compound; space group; theory; remark; result
SnMg4Se5; Immm, #71; PBEsol+D3(BJ); -; harmonic mean of the directional hole effective masses 0.212 m_e
K2RbTeF; P4/mmm, #123; PBEsol; -; "harmonic mean of the directional hole effective masses 0.604 m_e; arithmetic mean of the Voigt and Reuss shear moduli 14.02 GPa; E_VRH 34.62 GPa; stiffness matrix element C11 42.13 GPa; stiffness matrix element C12 13.82 GPa"
SnBaSc2O6; R3, #146; LDA; doubtful; harmonic mean of the directional hole effective masses 2.580 m_e
orthorhombic potassium niobate; -; PBEsol; doubtful; harmonic mean of the directional hole effective masses 1.587 m_e
ordered Cs1.5K0.5AgP; Pm, #6; vdW-DF; -; harmonic mean of the directional hole effective masses 1.806 m_e
ZnAu2SiSe4; Pmn21, #31; PBEsol; doubtful; harmonic mean of the directional hole effective masses 0.600 m_e
ordered Sc2Se1.5S0.5Te; Cm, #8; TM; -; harmonic mean of the directional hole effective masses 0.474 m_e
Bi2Sb2S3Te3; P2/m; r2SCAN+D3(BJ); doubtful: the gap is so narrow that the bands may be inverted; harmonic mean of the directional hole effective masses 0.167 m_e